At the DFT-PBEsol level, Mg2AgInSe4 in I-42m, tetragonal (+0.75% biaxial strain in the (100) plane) shows a minimum optical phonon frequency ω_min at the Γ point (imaginary modes negative) of 43.15 cm-1. At the DFT-HSE06 level, NbPO5 in P4/nmm (+1.6% biaxial strain in the (100) plane, other dimensions held) shows a minimum optical phonon frequency ω_min at the Γ point (imaginary modes negative) of 87.18 cm-1.